First-principles data

## Hf2SrRa2O7 (No. 139)
r²SCAN results
volume of the unit cell (24 atoms): 385.4 Å³

## ZnMo2NbN (No. 129)
PBEsol results
unit-cell volume (10 atoms): 132.4 Å³
volume per atom: 13.24 Å³

## Bi3PtSr3Fr5 (No. 31)
r²SCAN+rVV10 results
unit cell volume: 1086 Å³
number of formula units Z: 2

## Zn2Ni9Gd (No. 166)
PBE+U results
cell volume V (hexagonal axes): 466.2 Å³
number of formula units Z: 3

## K4Ba2Bi2O (I4/mmm)
r²SCAN+rVV10 results
unit cell volume: 606.4 Å³
number of formula units Z: 2
volume per atom: 33.69 Å³

## CoSbP (No. 14)
PET-OMat-S+D3(BJ) (machine-learned potential) results
cell volume V: 191.1 Å³
number of formula units Z: 4
volume per atom: 15.93 Å³

## MgSbO5P (No. 2)
r²SCAN+U+rVV10 results
volume of the conventional unit cell (Z = 2): 191.2 Å³

## Si2BAs (No. 160)
r²SCAN+rVV10 results
unit cell volume (hexagonal axes, Z = 3): 202.0 Å³

## SnTi3 (No. 221)
SevenNet-l3i5 (machine-learned potential) results
cell volume V (Z = 1): 72.35 Å³

## AlLaMgO4 (No. 107)
SCAN results
cell volume V: 167.0 Å³
number of formula units Z: 2

## AgMg2Br5 (No. 63)
PBE0-1/3 results
volume of the unit cell: 892.8 Å³
number of formula units Z: 4

## Ba3La2Al2O11 (No. 107)
r²SCAN results
cell volume: 509.4 Å³
number of atoms in the cell: 36